Simulation summary

We ran r2SCAN+rVV10 on EuCeLiSe3 (space group Cmcm) and found that its formation energy is -2.02 eV/atom. We ran GGA-PBEsol on Cs3SeO4F (space group P-43m) and found that its formation energy is -1.74 eV/atom.